DFT results

[G0W0+BSE] tetragonal Li₂YAlO₄ (I4̄2m), fixed Li₂LaAlO₄ cell: 589 nm refractive index with excitonic contributions included = 1.975
[HSE06+BSE] orthorhombic CdB₂O₄ (Cccm), -1.6% [100] uniaxial strain: 589 nm refractive index with excitonic contributions included = 1.878
[HSE06+BSE] orthorhombic ZnHfO₃ (Pnma): 589 nm refractive index with excitonic contributions included = 2.141
[HSE06+BSE] cubic LiCaCoH₆ (F4̄3m), biaxial ε∥ = -2%, (110) plane: 589 nm refractive index with excitonic contributions included = 2.074
[HSE06+BSE] cubic Cs₂PdH₆ (Fm3̄m), fixed Rb₂PdH₆ cell: 589 nm refractive index with excitonic contributions included = 2.013
[HSE06+BSE] monoclinic Mg₂BN₂Br (C2/c), P = 2 GPa: 589 nm refractive index with excitonic contributions included = 2.089
[G0W0+BSE] triclinic GaSeH (P1): 589 nm refractive index with excitonic contributions included = 2.486
[G0W0+BSE] Li2H6PtO6 (P-3), -2.25% biaxial strain in the (0001) plane, other dimensions held: 589 nm refractive index with excitonic contributions included = 1.835
[HSE06+BSE] diamond (C), +2.4% (110) biaxial strain, out-of-plane dimension fixed: 589 nm refractive index with excitonic contributions included = 2.546 [measured: unstrained C (diamond, Fd-3m): refractive index 2.42 (visible light)]
[HSE06+BSE] orthorhombic ordered Mg₀.₆Zn₀.₄O (Immm), P = 4 GPa: 589 nm refractive index with excitonic contributions included = 1.946
[HSE06+BSE] orthorhombic HfGeO₄ (Cmmm), P = 10 GPa: 589 nm refractive index with excitonic contributions included = 2.065
[HSE06+BSE] tetragonal CaMgF₄ (P4/mmm): 589 nm refractive index with excitonic contributions included = 1.543